## NaCa3MgFeSi4O14 (P1)
r2SCAN+U results
volume of the conventional unit cell: 307.7 Å³
number of atoms in the cell: 24

## tetragonal Ba2CaO12SrZr4 (I4/mmm, tetragonal)
MACE-MPA-0 (machine-learned potential) results
cell volume (40 atoms): 599.9 Å³
volume per atom: 15.00 Å³

## rhombohedral La2O6SnSr (R-3, rhombohedral)
r²SCAN results
unit-cell volume (hexagonal axes): 470.6 Å³
number of atoms in the cell: 30

## TiTaW (Imma)
EAM (force field) results
volume of the conventional unit cell: 217.3 Å³
number of formula units Z: 4
volume per atom: 18.11 Å³